Calculated properties

Compound; Space group; Functional; Remark; Total spin moment per formula unit [μB]
Mn3P3N8; R-3m; PBE; -; 6.03
Ag2TiCrS4; P2/m; SCAN; "doubtful; another spin order may be lower"; 2.0